Simulation summary

crystal & symmetry & theory & position of the strongest infrared absorption band [cm-1] & intensity of the strongest infrared line [km/mol] & sum of IR intensities [km/mol] & highest polar LO phonon frequency [cm-1] \\
\hline
rhombohedral CrV$_{2}$MoO$_{6}$ & R3 & r2SCAN+U and HSE06 & 477 & 4456 & 9532 & 701 \\
Mg6ZrO8 & Fm-3m & r²SCAN & 336 & 8073 & 9896 & 710 \\
β-MnO2 & P42/mnm & r2SCAN+U and HSE06 & 614 & 2014 & 5024 & 832 \\
tetragonal BaMn$_{2}$V$_{2}$O$_{8}$ & I4$_{1}$/acd & r2SCAN+U and HSE06 & 760 & 3453 & 10042 & 894 \\
orthorhombic YAlO$_{3}$ & Pnma & r²SCAN & 442 & 757 & 4313 & 762 \\
monoclinic AgPO$_{4}$ & C2/c & r²SCAN & 950 & 2047 & 6185 & 1095 \\
Er2Be2GeO7 & P-421m & r²SCAN & 780 & 1201 & 8587 & 1030 \\
monoclinic Ca(NH$_{3}$)(H$_{5}$BN)$_{2}$ & P2$_{1}$/c & r2SCAN+rVV10 and r2SCAN & 2154 & 579 & 6846 & 3544 \\